At the PBE level, Ru3Pt (P-6m2, #187) shows a volume of the unit cell of 56.91 Å³ and a number of formula units Z of 1.

At the SCAN+rVV10 level, Zn2BiSbO6 (R-3, #148) shows a volume of the unit cell (hexagonal axes, Z = 3) of 390.9 Å³.

At the PBEsol level, zinc-blende HgSe (F-43m) shows a volume of the unit cell (8 atoms) of 230.7 Å³ and a volume per atom of 28.83 Å³.

At the r2SCAN level, La5YN4 (C2/m, #12) shows a volume of the unit cell (Z = 2) of 434.4 Å³ and a volume per atom of 21.72 Å³.

According to r2SCAN, ScZrPt6 (Fm-3m, #225) has a volume of the unit cell (Z = 4) of 512.0 Å³.

According to PBE, CsYRu4As4 (P4/mmm, #123) has a volume of the unit cell of 215.4 Å³ and a number of atoms in the cell of 10.

According to PBEsol, GeSi (Iba2, #45) has a volume of the unit cell of 308.3 Å³ and a number of formula units Z of 8.

At the r²SCAN+rVV10 level, Bi2ZnF12 (R-3, #148) shows a volume of the unit cell (hexagonal axes, Z = 3) of 600.3 Å³.